Computed values

Task: estimate the r2SCAN shifted to the HSE06 gap result for TlCoCrSe3 (P2_1/m).
Answer: calculated absorption edge offset above E_g 0.31 eV, direct absorption edge (α = 10 μm⁻¹) 1.61 eV, α at 589 nm (direct transitions only) 21 per μm and ideal solar cell efficiency for a 0.5 μm thick absorber with direct absorption only 22.9 %

Task: estimate the r2SCAN+rVV10 shifted to the HSE06 gap result for Ba2SrSnS4 (Imma).
Answer: calculated absorption edge offset above E_g 0.44 eV, direct absorption edge (α = 10 μm⁻¹) 3.37 eV, α at 589 nm (direct transitions only) 0.00 per μm and ideal solar cell efficiency for a 0.5 μm thick absorber with direct absorption only 6.4 %

Task: estimate the r2SCAN shifted to the HSE06 gap result for LiBiZnO4 (Imma).
Answer: calculated absorption edge offset above E_g 1.22 eV, direct absorption edge (α = 10 μm⁻¹) 3.70 eV, α at 589 nm (direct transitions only) 0.039 per μm and ideal solar cell efficiency for a 0.5 μm thick absorber with direct absorption only 5.0 %

Q: What does r2SCAN+rVV10 shifted to the HSE06 gap give for Tl3NdPm2Te6 (C2/m) (remark: 4f levels left out)?
A: The calculated absorption edge offset above E_g is 1.29 eV, the direct absorption edge (α = 10 μm⁻¹) is 2.77 eV, the α at 589 nm (direct transitions only) is 0.090 per μm and the ideal solar cell efficiency for a 0.5 μm thick absorber with direct absorption only is 5.8 %.

Task: estimate the r2SCAN shifted to the HSE06 gap result for LaAg2BiO2Se2 (P4mm).
Answer: calculated absorption edge offset above E_g 0.17 eV, direct absorption edge (α = 10 μm⁻¹) 2.61 eV, α at 589 nm (direct transitions only) 3.9 per μm and ideal solar cell efficiency for a 0.5 μm thick absorber with direct absorption only 26.7 %

Task: estimate the r2SCAN shifted to the HSE06 gap result for AgSO4·H2O (P-1).
Answer: calculated absorption edge offset above E_g 0.05 eV, direct absorption edge (α = 10 μm⁻¹) 2.24 eV, α at 589 nm (direct transitions only) 0.00 per μm and ideal solar cell efficiency for a 0.5 μm thick absorber with direct absorption only 16.1 %

Q: What does r2SCAN+rVV10 shifted to the HSE06 gap give for Cs3Tb2DyTe6 (C2/m) (remark: 4f levels left out)?
A: The calculated absorption edge offset above E_g is 0.91 eV, the direct absorption edge (α = 10 μm⁻¹) is 2.86 eV, the α at 589 nm (direct transitions only) is 0.00 per μm and the ideal solar cell efficiency for a 0.5 μm thick absorber with direct absorption only is 4.6 %.

Q: What does r2SCAN+rVV10 shifted to the HSE06 gap give for Cs2CeSe2Cl2 (I4/mmm)?
A: The calculated absorption edge offset above E_g is 0.13 eV, the direct absorption edge (α = 10 μm⁻¹) is 2.35 eV, the α at 589 nm (direct transitions only) is 3.9 per μm and the ideal solar cell efficiency for a 0.5 μm thick absorber with direct absorption only is 28.6 %.

Task: estimate the r2SCAN+rVV10 shifted to the HSE06 gap result for InSiS3 (P-31m).
Answer: calculated absorption edge offset above E_g 0.82 eV, direct absorption edge (α = 10 μm⁻¹) 3.03 eV, α at 589 nm (direct transitions only) 0.00 per μm and ideal solar cell efficiency for a 0.5 μm thick absorber with direct absorption only 3.6 %

Task: estimate the r2SCAN+rVV10 shifted to the HSE06 gap result for RbVS2 (C2/c).
Answer: calculated absorption edge offset above E_g 0.01 eV, direct absorption edge (α = 10 μm⁻¹) 2.04 eV and ideal solar cell efficiency for a 0.5 μm thick absorber with direct absorption only 22.0 %

Q: What does r2SCAN+rVV10 shifted to the HSE06 gap give for C24H8O6 (P2_1/c)?
A: The calculated absorption edge offset above E_g is 0.02 eV, the direct absorption edge (α = 10 μm⁻¹) is 1.68 eV and the ideal solar cell efficiency for a 0.5 μm thick absorber with direct absorption only is 24.6 %.

Task: estimate the r2SCAN+U shifted to the HSE06 gap result for UPuCl6 (R-3).
Answer: calculated absorption edge offset above E_g 0.03 eV, direct absorption edge (α = 10 μm⁻¹) 1.75 eV, α at 589 nm (direct transitions only) 0.00 per μm and ideal solar cell efficiency for a 0.5 μm thick absorber with direct absorption only 10.3 %